compound  symmetry  method  result
Pd6GaTe  P4/mmm  DFT-r2SCAN  EFG V_zz (Ga) -0.37 ×10²¹ V/m²; asymmetry parameter of the electric field gradient at Ga 0.00; absolute value of eQV_zz/h at the gallium nucleus 1.52 MHz; position of the highest-frequency peak in the gallium NQR spectrum 0.759 MHz; EFG V_zz (Te) 12.7 ×10²¹ V/m²; asymmetry parameter of the electric field gradient at Te 0.00
tetragonal InPt2Sr5  No. 140  DFT-r2SCAN  EFG V_zz (In) -0.04 ×10²¹ V/m²
tetragonal In8Ag4La  No. 139  DFT-r2SCAN  EFG V_zz (Ag) 1.46 ×10²¹ V/m²; asymmetry parameter of the electric field gradient at Ag 0.97
LaMgCu2Ga2  P-3m1  DFT-r2SCAN  EFG V_zz (Ga) 3.96 ×10²¹ V/m²; asymmetry parameter of the electric field gradient at Ga 0.00; absolute value of eQV_zz/h at the gallium nucleus 16.4 MHz; position of the highest-frequency peak in the gallium NQR spectrum 8.18 MHz